Computed values

Task: estimate the GGA-PBEsol result for monoclinic NbAu3Ni (C2/c).
Answer: volume of the unit cell 314.2 Å³ and number of atoms in the cell 20

Task: estimate the HSE result for CaLaFe2C2 (Imma).
Answer: volume of the unit cell (24 atoms) 399.3 Å³

Q: What does r²SCAN+rVV10 give for InGaS (P4/nmm)?
A: The volume of the unit cell is 129.8 Å³ and the number of atoms in the cell is 6.

Task: estimate the GGA-PBEsol result for HfZrFe4Si2 (P4/mmm).
Answer: volume of the unit cell (8 atoms) 100.0 Å³ and volume per atom 12.50 Å³

Task: estimate the r²SCAN result for monoclinic SbO2(OH) (P21/c).
Answer: volume of the unit cell (Z = 4) 219.4 Å³

Task: estimate the PET-OMAD-S (machine-learned potential) result for monoclinic In2GaAlP4 (Cm).
Answer: volume of the unit cell 364.6 Å³ and number of atoms in the cell 16

Task: estimate the GGA-PBEsol result for orthorhombic SrRh2B2 (Fddd).
Answer: volume of the unit cell 591.9 Å³ and number of formula units Z 8

Q: What does LAK give for cubic Cd4Se3O (P-43m)?
A: The volume of the unit cell (Z = 1) is 211.8 Å³.